Calculated properties

K2CoH5 (space group P4/mmm, No. 123) by DFT (r2SCAN) -> ω_max(Γ) without LO-TO splitting 1785 cm^-1, wavenumber of the most intense infrared absorption band 1063 cm^-1, relative contribution of the strongest band to the total infrared intensity 58 %, IR intensity of the strongest mode 6892 km/mol per formula unit, volume-normalized sum of all IR mode intensities 106.19 km/mol per Å³
B1 SrS, +3.6% uniaxial strain along [111], other dimensions held by GW (G₀W₀@PBE) -> theoretical E_g (direct) 4.425 eV; vs experiment: unstrained SrS (NaCl type, Fm-3m): smallest direct gap 4.83 eV (single crystal, 2 K, direct gap at X point)
beta-Zr (space group Im-3m, No. 229) by DFT (LDA) -> theoretical E_gap 0.00 eV; vs experiment: band gap 0 eV (β (bcc), metallic, no gap)
Cs2ZrI6 (space group Fm-3m) by DFT (LDA) -> cell volume per atom 39.9 Å³/atom